Computed values

We ran PBEsol on Ga₂AlN₃ [I-4m2] and found that its unit cell volume (12 atoms) is 132.8 Å³.
We ran MACE-MPA-0 (machine-learned potential) on ZrOSe [F-43m] and found that its unit cell volume is 220.4 Å³ and its number of atoms in the cell is 12.
When Ca₃LaPd₂Zn₄ [C2] is calculated with PET-OMAD-S (machine-learned potential), the unit cell volume is 429.7 Å³, the number of atoms in the cell is 20 and the volume per atom is 21.48 Å³.
We ran PBEsol on Ti₅NbN₆ [C2/m] and found that its unit cell volume (Z = 2) is 228.1 Å³.